Computed values

| Formula | Space group | Method | Result |
|---|---|---|---|
| CaGaLaO4 | Pnma | r2SCAN | mean CLTE (200 K) 5.1 10⁻⁶/K; mean CLTE (300 K) 6.5 10⁻⁶/K; mean CLTE (400 K) 7.2 10⁻⁶/K; mean CLTE (500 K) 7.6 10⁻⁶/K; mean CLTE (700 K) 7.9 10⁻⁶/K; mean CLTE (1000 K) 8.1 10⁻⁶/K |
| Nb5Ge3 | I4/mcm | r2SCAN | mean CLTE (100 K) 4.9 10⁻⁶/K; mean CLTE (200 K) 7.1 10⁻⁶/K; mean CLTE (300 K) 7.7 10⁻⁶/K; mean CLTE (400 K) 8.0 10⁻⁶/K; mean CLTE (500 K) 8.1 10⁻⁶/K; mean CLTE (700 K) 8.2 10⁻⁶/K |
| La3Te4 | I-43d | r2SCAN+rVV10 | mean CLTE (100 K) 13.8 10⁻⁶/K; mean CLTE (200 K) 15.5 10⁻⁶/K; mean CLTE (300 K) 15.9 10⁻⁶/K; mean CLTE (400 K) 16.1 10⁻⁶/K; mean CLTE (500 K) 16.2 10⁻⁶/K; mean CLTE (700 K) 16.4 10⁻⁶/K |